DFT results

With WC, we obtain for hafnium lead carbide MAX phase (+1.5% biaxial strain parallel to (0001)) a D(E) averaged from about 0.2 eV below to about 0.2 eV above EF of 0.391 states/eV per atom. Calculations on LaPdGeP (space group No. 129) with v2-sregTM yield a D(E) averaged from about 0.2 eV below to about 0.2 eV above EF of 0.498 states/eV per atom. With hybrid DFT (HSE06), we obtain for CmPt2 (space group Fd-3m) a D(E) averaged from about 0.2 eV below to about 0.2 eV above EF of 0.331 states/eV per atom, a degree of spin polarisation around EF of 26.07 % and a highest spin moment of any atom of 6.956 Bohr magnetons. Calculations on YPo (space group No. 225) with DFT (LDA) yield a D(E) averaged from about 0.2 eV below to about 0.2 eV above EF of 0.599 states/eV per atom and a mean Fermi speed of 7.622 10⁵ m/s. Calculations on La₄As₂SbBi (space group No. 10) (+2.4% strain applied along the [100] axis) with hybrid DFT (HSE06) yield a D(E) averaged from about 0.2 eV below to about 0.2 eV above EF of 0.058 states/eV per atom. Calculations on Ta₅VCr₂ (space group No. 139) (+3% biaxial strain parallel to (110)) with HSEsol yield a D(E) averaged from about 0.2 eV below to about 0.2 eV above EF of 0.844 states/eV per atom, an E_strain of 26.77 meV per atom and a mean in-plane stress σ∥ (positive = tensile) of 9.822 GPa. With DFT-PBEsol, we obtain for HfCuSiAs (space group P4/nmm) (+0.75% shear strain between [001] and [100]) a D(E) averaged from about 0.2 eV below to about 0.2 eV above EF of 0.177 states/eV per atom, an E_strain of 0.221 meV per atom and a shear stress of 0.618 GPa. With DFT (r2SCAN), we obtain for Ca₃Ir₂Au (space group No. 123) (remark: doubtful) a D(E) averaged from about 0.2 eV below to about 0.2 eV above EF of 0.279 states/eV per atom. Calculations on TiTaGaAl (space group No. 47) with rMS-RPBEl yield a D(E) averaged from about 0.2 eV below to about 0.2 eV above EF of 0.550 states/eV per atom and a mean Fermi speed of 5.153 10⁵ m/s. Calculations on Ti₄Pt (space group No. 166) with DFT-PBEsol yield a D(E) averaged from about 0.2 eV below to about 0.2 eV above EF of 1.363 states/eV per atom, a polycrystalline shear modulus in the Voigt-Reuss-Hill approximation of 63.15 GPa, an isotropic Young's modulus in the Voigt–Reuss–Hill (VRH) scheme of 166.3 GPa, a C11 of 229.1 GPa, a C12 of 121.3 GPa and a C13 of 97.92 GPa. With hybrid DFT (HSE06), we obtain for the ScSnTe (001) surface (space group No. 129) (8.8 Å thick layer) a D(E) averaged from about 0.2 eV below to about 0.2 eV above EF of 0.511 states/eV per atom. With DFT-PBEsol, we obtain for Co3Pt2 (space group P-3m1) (remark: doubtful) a D(E) averaged from about 0.2 eV below to about 0.2 eV above EF of 0.961 states/eV per atom and a degree of spin polarisation around EF of -36.96 %.